Simulation summary

r2SCAN+U predicts that SrMg14NiO16 in Pmmm has a hole mass (along a) of 0.26 m_e.

HSE06 predicts that BiScS3 in P21/m has a theoretical least direct gap of 2.04 eV.

r2SCAN gives TiPdPt2 in P4/mmm a states at Fermi level with spin-orbit coupling of 0.21 per eV per atom.

r2SCAN gives KMgBO3 in P213 (at 600 K) a frequency below which heat is carried in 100 nm grains (50%) of 67 cm-1 and a frequency below which heat is carried in 100 nm grains (90%) of 186 cm-1.

r2SCAN+rVV10 gives a TiN(100) contact to WSSe monolayer (Se side down) a unrelaxed work of separation of 0.554 J/m², a spacing of 3.14 Å, a work function of the contact of 2.86 eV and a change of vacuum level on adding the sheet of 1.44 eV.

r2SCAN gives CePt4 in I4/mmm a reflectance at 589 nm of 61.78 %, a refractive index at 589 nm of 4.059, an extinction coefficient at 589 nm of 4.109, a refractive index at 193 nm of 1.204 and an extinction coefficient at 193 nm of 2.050.

HSE06 predicts that In2HfO5 in Pnma has a theoretical least direct gap of 3.17 eV and a theoretical band gap with spin-orbit coupling of 3.12 eV.

r2SCAN gives TmPS in Pnma a bulk over shear modulus of 1.50, a longitudinal sound speed of 5.05 km/s, a transverse sound speed of 3.00 km/s, a mean sound speed of 3.32 km/s, a Debye temperature of 371 K and a minimum lattice thermal conductivity of 0.86 W/(m K).

r2SCAN+U predicts that Rb2FeGeF6 in Immm has an electron density of states mass of 6.7 m_e, an effective density of conduction states at 300 K of 4.3e+20 per cm³, a distance to the next conduction band of its spin of 0.05 eV, a hole density of states mass of 28 m_e, an effective density of valence states at 300 K of 3.7e+21 per cm³ and a distance to the next valence band of its spin of 0.71 eV.

r2SCAN+U and HSE06 predicts that CaCrTi(PO4)3 in R3c has an elastic constant (C11) of 230 GPa, an elastic constant (C12) of 99.2 GPa, an elastic constant (C13) of 97.6 GPa, an elastic constant (C33) of 219 GPa, an elastic constant (C44) of 69.8 GPa and an elastic constant (C14) of -6.7 GPa.

r2SCAN shifted to the HSE06 gap + SOC gives LiBi2Cl7 in P-1 an onset of direct absorption at 1 per μm of 3.51 eV, a theoretical onset above band gap of 0.21 eV, an onset of direct absorption at 10 per μm of 3.60 eV, a direct absorption at 589 nm of 0.00 per μm and an efficiency of an ideal solar cell 0.5 μm thick by direct absorption of 1.2 %.

r2SCAN+rVV10 with HSE06 band edges predicts that Fd-3m La2Sn2O7(100) on F-43m GaP(100) has a valence offset (film less substrate) of -2.91 eV and a conduction offset (film less substrate) of -0.685 eV.

r2SCAN with HSE06 band edges gives F on O's site in BaSr2O3 in Immm (site 2d at 0.5 0 0.5) (remark: further charges may be stable) a transition level above valence band (+1/0) of 3.92 eV and a transition level below conduction band (+1/0) of 0.01 eV.

r2SCAN + SOC predicts that conduction-band electrons in HfOSe in P213 has a Seebeck coefficient at 900 K (doping 1e+18 per cm³) of -760 μV/K, a Seebeck coefficient at 900 K (doping 1e+19 per cm³) of -562 μV/K, a Seebeck coefficient at 900 K (doping 1e+20 per cm³) of -365 μV/K and a Seebeck coefficient at 900 K (doping 1e+21 per cm³) of -177 μV/K.

PBEsol + SOC predicts that PdPt2Zn3 in P4/mmm has a phonon energy below which half of the resistivity at 77 K lies of 11 meV.

r2SCAN gives the (110) surface of Ru3ZnSi2 in P4/mmm (8.2 Å slab) a theoretical band gap of 0.00 eV.

r2SCAN predicts that Mo3N2 in R-3m has a states at the Fermi level per eV per atom of its element (Mo 4d) of 0.75 and a states at the Fermi level per eV per atom of its element (N 2p) of 0.11.

r2SCAN+U predicts that V2P3O10 in P21/m has an energy above hull of 17 meV/atom and a density of 3.37 g/cm³.

r2SCAN gives Ag4Zn in R-3m a colour CIELAB (L*) of 95, a colour CIELAB (a*) of -1, a colour CIELAB (b*) of 4 and a colour CIELAB (C*) of 4.

r2SCAN predicts that YAgSeS in R-3m has a mean Bader basin volume (Ag) of 21.0 Å³, a mean Bader basin volume (Y) of 15.1 Å³, a mean Bader basin volume (Se) of 29.3 Å³ and a mean Bader basin volume (S) of 28.0 Å³.

r2SCAN shifted to the HSE06 gap predicts that Cm2SeF4 in R-3m has a refractive index at 589 nm (across c) of 2.10 and a refractive index at 589 nm (along c) of 2.11.

r2SCAN gives Pd4AuAs in C2/m a theoretical band gap with spin-orbit coupling of 0.00 eV.

r2SCAN+rVV10 gives Cd(XeF2)(BF4)2 in P21/c an elastic constant (C11) of 32.2 GPa, an elastic constant (C12) of 19.5 GPa, an elastic constant (C13) of 16.6 GPa, an elastic constant (C22) of 63.2 GPa, an elastic constant (C23) of 20.1 GPa and an elastic constant (C33) of 36.9 GPa.

r2SCAN+rVV10 predicts that glassy Hf0.43La0.38Ta0.19O1.905 (remark: a learned potential made the glass) has a density of 7.942 g/cm³, a Young's modulus of 111.685 GPa, a mean coordination of the cations of 6.595, a mean bond length of 2.255 Å and a formation energy of -3.643 eV/atom.